Computed values

* Nb3Te2 (I4/mmm): PBEsol+DMFT electronic heat capacity coefficient 5.965 mJ/(mol K²)